r2SCAN+rVV10 predicts that Pm-3m SrMg (100) on top of Pm-3m Ti3AlN (100) has a separation work of 1.98 J m-2, a shortest film–substrate distance of 2.91 Å and a work function difference (SrMg minus Ti3AlN) of -0.700 eV.

DFT-r2SCAN predicts that the Ba_La defect in a-La18.18Si18.18O63.64 (at.%) (site-averaged, E_F at the VBM, referenced to bcc Ba and dhcp La) (remark: the same calculation in HSE06 failed its lab check; a learned potential made the glass) has a formation energy of the defect with charge 0 of 3.77 eV and a formation energy of the defect with charge -1 of 4.26 eV.